a-B₀.₅₂Si₀.₄₈O₁.₇₄ was studied in r2SCAN+rVV10 (remark: a learned potential made the glass), where its longitudinal speed of sound equals 4.85 km/s and its transverse speed of sound equals 2.87 km/s.